DFT results

Crystal & Space group & Theory & net spin moment [μB per atom] \\
\hline
Ni2PdF8 & C2/m & r2SCAN+U & 0.00 \\